First-principles data

* SrTiVO5 (space group C2/c), Ba substitutional on Sr, site fraction 1/4: AM05 (remark: doubtful: the cells may differ in a second way, such as a distortion that only some of them made, so their differences needn't come from the stated change) density of states within about 0.4 eV of the Fermi level 0.337 states/eV per atom, spin polarisation near the Fermi level 60.99 %, largest spin moment on one atom 1.059 μB
* titanium(III) sulfide (Ti2S3) (space group R-3): r2SCAN electrons per atom (filled shells, Ti 3d) 2.8, band centre from the Fermi level (filled shells, Ti 3d) -3.18 eV, electrons per atom (filled shells, S 3p) 4.6, band centre from the Fermi level (filled shells, S 3p) -4.22 eV
* PdPt5Te12 (space group C2/m): r2SCAN+rVV10 field gradient Vzz (Pd) 2.75 ×10²¹ V/m², field gradient's asymmetry (Pd) 0.07, quadrupole coupling size (Pd) 43.9 MHz, highest NQR line (Pd) 13.2 MHz
* monoclinic titanium monoxide (space group C2/m): r2SCAN+U largest atomic moment 0.75 μB, magnetisation 0.00 T, size of the spin polarisation at Fermi level 0.00 %
* Ga8P3As2Sb3 (space group P3m1), neutral Ga vacancy (next to 4 P), 48-atom cell, from the pure elements: rev-vdW-DF2 (remark: doubtful: it includes the strain energy of another functional's geometry) defect formation energy 3.54 eV
* AgTa2F11 (space group Ibam): HSE06 calculated band gap 4.72 eV
* TlTmCdCl6 (space group P-31c): r2SCAN+rVV10 (remark: 4f levels left out) energy above hull 21 meV/atom, density 4.32 g/cm³, formation energy with spin-orbit coupling -1.922 eV/atom
* TaMnIrAl (space group F-43m): BLYP shear modulus (Hill average) 106.3 GPa, Young's modulus (Hill average) 273.6 GPa, elastic constant C11 351.0 GPa, elastic constant C12 146.0 GPa, elastic constant C44 108.8 GPa, Poisson's ratio (Hill average) 0.287
* rock-salt SrTe (space group Fm-3m), Na on Sr's site, in the growth that favours it most: r2SCAN+rVV10 with HSE06 band edges (remark: further charges may be stable) formation energy with Fermi level in mid gap -0.07 eV
* Cs2HfI4Br2 (space group C2/m): r2SCAN+rVV10 energy above hull 27 meV/atom, cohesive energy 3.48 eV/atom, density 5.10 g/cm³, formation energy with spin-orbit coupling -1.576 eV/atom
* ScWIr6 (space group P4/mmm): r2SCAN energy of formation -0.58 eV/atom
* Zr4NiCu (space group P4/mcc): BEEF-vdW density of states within about 0.4 eV of the Fermi level 1.203 states/eV per atom